Simulation summary

When Fe substituting for Co in UCoO4 (Imma) (1 in 4) is calculated with DFT (r2SCAN) (remark: doubtful: the moment doesn't fit the electron count, so bands are partly filled on this k-mesh), the total spin magnetic moment of the cell is 13.26 Bohr magnetons and the largest local magnetic moment (spin contribution) is 3.473 Bohr magnetons.
We ran HSE06 + spin-orbit coupling on RuSbP (Pmn21, No. 31) and found that its intrinsic Seebeck coefficient at 300 K is -6 μV/K, its intrinsic Seebeck coefficient at 600 K is -11 μV/K and its intrinsic Seebeck coefficient at 900 K is -2 μV/K.
When Zn2Hg2SSe2Te (Amm2) (on the lattice of Zn2Cd2SSe2Te) is calculated with DFT (PBEsol), the optical reflectance for 589 nm light is 33.87 %, the RI at 589 nm is 3.497, the extinction coefficient κ (λ = 589 nm) is 0.964, the RI at 193 nm is 2.053 and the extinction coefficient κ (λ = 193 nm) is 2.147.
As measured, La2O3 (P-3m1) has a refractive index of 2.03 (at 589 nm, only one index listed) and an electronic permittivity of 4 (from refractive index squared). When A-type lanthanum(III) oxide is calculated with r²SCAN shifted to the HSE06 gap, the n(0) is 2.04, the high-frequency dielectric constant is 4.15, the RI at 589 nm is 2.08, the birefringence in the long-wavelength limit is 0.024, the Δn at 589 nm is 0.025 and the Abbe number is 38.
When Al2Mn3Si3O12 (Ia-3d) is measured, the bulk modulus is 174.2 GPa (spessartine). We ran MS2 on spessartine (Al2Mn3Si3O12) and found that its K_0 is 177 GPa.
We ran DFT (r2SCAN) on YPd5Si (P4/mmm) and found that its K_0 is 154 GPa.
We ran r²SCAN+rVV10 on Ag2EuTe2 (P-3m1, No. 164) and found that its conduction-band effective mass is 0.11 m0.
We ran DFT (r2SCAN) on Zr2HfC3 (P-3m1, No. 164) and found that its 5d-projected local density of states at the Fermi level per eV per hafnium atom is 0.071, its 4d-projected local density of states at the Fermi level per eV per zirconium atom is 0.083 and its 2p-projected local density of states at the Fermi level per eV per carbon atom is 0.16.